Computed values

Sr2Pd2Ag [Immm] by r²SCAN -> lowest zone-center optical phonon frequency (negative if imaginary) 70.94 1/cm